Simulation summary

monoclinic Ag₂Cu₂TeO₆ (C2/m) | r²SCAN | vibrational contribution to the entropy at 50 K: 37 J/(mol K) | vibrational contribution to the entropy at 100 K: 92 J/(mol K) | vibrational contribution to the entropy at 200 K: 189 J/(mol K) | vibrational contribution to the entropy at 298 K: 268 J/(mol K) | vibrational contribution to the entropy at 600 K: 437 J/(mol K) | vibrational contribution to the entropy at 1000 K: 571 J/(mol K)